Simulation summary

Within r²SCAN, Al3Cu2La (P6/mmm) is found to have a unit cell volume (6 atoms) of 105.4 Å³.
Within rev-vdW-DF2, InB7N8 (Cmm2) is found to have a cell volume (Z = 2) of 314.8 Å³ and a volume per atom of 9.839 Å³.
ordered BaIn1.5Ga0.5O4 (P3) was studied in HSE, where its unit cell volume (14 atoms) equals 259.4 Å³ and its volume per atom equals 18.53 Å³.
MoNb3Ta2C6 (P3m1) was studied in PET-OMat-S (machine-learned potential), where its conventional cell volume equals 134.4 Å³ and its number of formula units Z equals 1.